HSEsol predicts that KAuH3 (I4/mmm, #139) has a unit cell volume of 280.3 Å³ and a number of atoms in the cell of 20.

HSE06 predicts that Cu2SiSe2S (Cc) has a unit cell volume of 474.7 Å³, a number of atoms in the cell of 24 and a volume per atom of 19.78 Å³.

MS1 gives MgZnSe2 (Cm, #8) a unit cell volume of 395.8 Å³ and a number of formula units Z of 4.

PBEsol predicts that InAlAsSb (Pmm2, #25) has a unit cell volume of 116.7 Å³ and a number of formula units Z of 1.

MACE-MPA-0 (machine-learned potential) gives CdSnSSe (P4/mmm) a unit cell volume of 97.52 Å³, a number of formula units Z of 1 and a volume per atom of 24.38 Å³.

r2SCAN gives TbTl7 (P4/mmm) a unit cell volume (8 atoms) of 226.9 Å³.

HSE06 gives ordered Hf0.75Ti0.25N (Cmmm, #65) a unit cell volume of 177.0 Å³, a number of atoms in the cell of 16 and a volume per atom of 11.06 Å³.

r2SCAN predicts that Ca2Pd6Be (Fm-3m, #225) has a unit cell volume of 590.4 Å³, a number of formula units Z of 4 and a volume per atom of 16.40 Å³.

PET-MAD-S 1.6 (machine-learned potential) predicts that SrSn2 (P-3m1, #164) has a unit cell volume (3 atoms) of 98.27 Å³.

PBEsol gives SiO2 (Ibam, #72) a unit cell volume (36 atoms) of 481.6 Å³.

r2SCAN predicts that Zr5HgIn4 (P4/mmm, #123) has a unit cell volume of 217.6 Å³ and a number of formula units Z of 1.

EAM (force field) gives omega-Ta (P6/mmm) a unit cell volume of 52.28 Å³ and a number of atoms in the cell of 3.